Calculations on LaAgCuAl3 [P-6m2, hexagonal] (keeping the LaAgCuZn3 lattice) with r2SCAN yield a resistivity times mean free path, ρλ (along c) of 26.27 10⁻¹⁶ Ω m². With r2SCAN, we obtain for InAl3P3As [Pmm2, orthorhombic] a static dielectric constant of 10.4.